Computed values

| compound | space group | method | density [g/cm³] | energy above competing phases [meV/atom] | cohesive energy [eV/atom] | states at Fermi level [per eV per atom] |
|---|---|---|---|---|---|---|
| Lu2NiSn6 | Cmmm | DFT-r2SCAN | 8.86 | -5 | 4.05 | 0.31 |